Ba2Zn2As2O in P63/mmc, No. 194 by DFT-r2SCAN => effective hole mass parallel to the ab plane 0.37 mₑ, hole mass parallel to the c-axis 1.1 mₑ
Rb2(O2)F6 in P1, No. 1 by DFT-r2SCAN => hole mass parallel to the c-axis 0.60 mₑ
Mn2CrO5 in P2/c, No. 13 by r²SCAN+U => mh* at 2° from [10−1] 3.0 mₑ, mh* at 22° from [101] 4.1 mₑ, hole effective mass along b 8.1 mₑ
CaSi7N10 in Pc, No. 7 by DFT-r2SCAN => hole effective mass along b 2.5 mₑ, hole effective mass along a* 3.4 mₑ, hole mass parallel to the c-axis 6.0 mₑ
SrTi3(BO3)4 in C2, No. 5 by r²SCAN+U => hole effective mass at 14° from the c* axis 14 mₑ
Mo2O2(PO4)(P2O7) in P21/c by r²SCAN+U => hole mass parallel to the c-axis 1.6 mₑ
RbMnThS4 in P-1, No. 2 by r²SCAN+rVV10 => hole effective mass at 18° from the c* axis 4.5 mₑ, hole mass mh at 21° off the b-axis 7.3 mₑ, effective mass of holes at 25° to the a-axis 10 mₑ
CrV3O9 in C2/c, No. 15 by r²SCAN+U => hole effective mass at 9° from the c* axis 2.4 mₑ, hole effective mass along b 13 mₑ
BaAl2SnS6 in C2/c, No. 15 by r²SCAN+rVV10 => mh* at 22° from [101] 2.4 mₑ, mh* at 12° from [10−1] 3.4 mₑ, hole effective mass along b 3.6 mₑ
SrPbSiO4 in P212121, No. 19 by DFT-r2SCAN => hole effective mass along b 1.4 mₑ, hole mass parallel to the c-axis 4.0 mₑ, mh* (∥ a) 9.4 mₑ
SmOI in P4/nmm by r²SCAN+rVV10 => effective hole mass parallel to the ab plane 0.62 mₑ, hole mass parallel to the c-axis 1.8 mₑ
CoZrF6 in R-3m, No. 166 by r²SCAN+U => effective hole mass parallel to the ab plane 33 mₑ, hole mass parallel to the c-axis 29 mₑ
CaMgCdCl6 in P-31c, No. 163 by r²SCAN+rVV10 => effective hole mass parallel to the ab plane 12 mₑ, hole mass parallel to the c-axis 3.8 mₑ
TlAg2YBr6 in R3 by r²SCAN+rVV10 => effective hole mass parallel to the ab plane 1.4 mₑ, hole mass parallel to the c-axis 0.88 mₑ
TlEuMo2O8 in Pbcn by DFT-r2SCAN => mh* (∥ a) 2.6 mₑ, hole mass parallel to the c-axis 4.5 mₑ
KCu(SO4)2 in C2/m, No. 12 by DFT-r2SCAN => hole effective mass along b 1.0 mₑ